| Formula | Symmetry | Method | Heat capacity at constant pressure at 300 K by PBEsol [J/(mol K)] |
|---|---|---|---|
| PrPd2Hg4Tl3 | I-4m2, #119 | PBEsol, quasi-harmonic to first order, at constant pressure, with the electrons' part, if any | 258 |
| CsRbGeF6 | P3m1, #156 | PBEsol, quasi-harmonic to first order, at constant pressure, with the electrons' part, if any | 198.9 |
| TaNiB2 | Pnma, #62 | PBEsol, quasi-harmonic to first order, at constant pressure, with the electrons' part, if any | 74.0 |
| CsTlO2 | R-3m, #166 | PBEsol, quasi-harmonic to first order, at constant pressure | 94.0 |